Calculated properties

ZrCuS₃ [P2₁/m, monoclinic]
functional: r2SCAN shifted to the HSE06 gap
calculated onset energy in excess of the band gap Eg: 0.27 eV
direct absorption onset at α = 10 μm⁻¹: 1.29 eV
direct-transition absorption coefficient α(589 nm): 16 per μm
limiting efficiency of a 0.5-micrometre-thick solar cell based on the direct absorption spectrum: 22.1 %